| compound | space group | system | functional | remark | E$_f$ [eV/atom] |
|---|---|---|---|---|---|
| B1 Ba1 Bi1 S4 | C2/m | - | r²SCAN | - | -1.1 |
| As1 Zn1 Zr2 | P2$_1$/m | - | r²SCAN | - | -0.9 |
| Ir2TiSn | I4/mmm | - | r²SCAN | - | -0.6 |
| Ba2 Cu1 Ir1 N1 | P4/mmm | - | r2SCAN+rVV10 | - | -0.4 |
| B1 Co3 La1 Si1 | P6/mmm | - | r²SCAN | - | -0.4 |
| Ba2NdPaO6 | Fm-3m | - | r²SCAN | - | -3.5 |
| Nb2Ru5Si | Pbam | - | r²SCAN | - | -0.4 |
| Ba1 In1 Sr1 Zn6 | P$\bar{3}$m1 | P-3m1 order with 100% unlike pairs | vdW-DF3-opt1 | doubtful: it includes the strain energy of another functional's geometry | -0.2 |
| ordered Zr$_{1.5}$Ti$_{3.5}$Si$_3$ | P$\bar{6}$2m | - | r²SCAN | - | -0.8 |
| L10 VPt | - | - | PBEsol | - | -0.6 |
| Ga3 Ge2 Pd1 Sc1 Y2 | Amm2 | - | r²SCAN | - | -0.8 |
| Al3 Sb3 Sc10 | P$\bar{6}$2m | - | r²SCAN | - | -0.7 |
| Au3 Hf2 Pd1 | P4mm | - | HSE06 | doubtful: it includes the strain energy of another functional's geometry | -0.8 |
| Co2 La5 Mg1 | Immm | - | r²SCAN | - | 0.0 |
| Au1 In5 Te8 | P$\bar{4}$2m | - | r2SCAN+rVV10 | - | -0.4 |
| N1 Sc2 | I4$_1$/amd | - | r²SCAN | - | -1.4 |